D023 hafnium trialuminide (I4/mmm, no. 139) by revPBE+D3 => cell volume (Z = 4) 261.6 Å³
Al2In2P3As (R3m, no. 160) by DFT-PBEsol => cell volume (hexagonal axes) 562.2 Å³, number of atoms in the cell 24
Bi4SeS4Te (Cm) by PBE+D3(BJ) => cell volume 546.9 Å³, number of formula units Z 2, volume per atom 27.35 Å³
InHgPt (R3m, no. 160) by DFT-PBEsol => cell volume (hexagonal axes) 194.8 Å³, number of atoms in the cell 9
tetragonal rutile tin dioxide by SevenNet-0 (machine-learned potential) => cell volume (Z = 2) 75.59 Å³, volume per atom 12.60 Å³
Sn2NiSc2 (C2/m, no. 12) by DFT-r2SCAN => cell volume 408.2 Å³, number of atoms in the cell 20, volume per atom 20.41 Å³
zirconium diphosphide (ZrP2) (I4/mcm, no. 140) by DFT-r2SCAN => cell volume 210.0 Å³, number of atoms in the cell 12, volume per atom 17.50 Å³
MgTi3N2 (P63/mmc, no. 194) by SG4 => cell volume 152.4 Å³, number of atoms in the cell 12
In2Au3 (C2/m, no. 12) by DFT-PBEsol => cell volume (10 atoms) 193.8 Å³
AlGaO3 (Cm, no. 8) by DFT-PBEsol => cell volume 200.0 Å³, number of atoms in the cell 20, volume per atom 10.00 Å³
bct carbon (I4/mmm, no. 139) by DFT-r2SCAN => cell volume 47.52 Å³, number of atoms in the cell 8
ZrSnO3 (R3m, no. 160) by DFT-r2SCAN => cell volume (hexagonal axes, 15 atoms) 220.3 Å³
La3B3N (C2/m) by DFT-r2SCAN => cell volume 1100 Å³, number of atoms in the cell 56
Ga3Ag2 (P-3m1, no. 164) by PET-OMat-S (machine-learned potential) => cell volume 97.03 Å³, number of atoms in the cell 5
Ca3Fe4V6O24 (P-1) by r²SCAN+U => cell volume (Z = 1) 495.4 Å³, volume per atom 13.39 Å³
Mn4Pd4BiSb3 (P-43m) by DFT-r2SCAN => cell volume (Z = 1) 243.4 Å³
tetragonal barium molybdate by DFT-r2SCAN => cell volume (24 atoms) 401.9 Å³
UO2(O2)·2H2O (Pnma, no. 62) by r²SCAN+rVV10 => cell volume 475.6 Å³, number of formula units Z 4, volume per atom 10.81 Å³
PtRh2V (P4/mmm, no. 123) by DFT-PBEsol => cell volume 54.40 Å³, number of formula units Z 1, volume per atom 13.60 Å³
CoKCl3 (P63/mmc, no. 194) by r²SCAN+U => cell volume 246.6 Å³, number of formula units Z 2
ZrHfSc2As4 (P2/m, no. 10) by DFT-r2SCAN => cell volume 161.4 Å³, number of formula units Z 1
LaB4 (P4/mbm) by DFT-PBE => cell volume 223.4 Å³, number of atoms in the cell 20
GaRb2F5 (P4/mmm, no. 123) by PBEsol+D3(BJ) => cell volume 144.0 Å³, number of atoms in the cell 8
Zr2C (P-3m1) by DFT-r2SCAN => cell volume (3 atoms) 52.37 Å³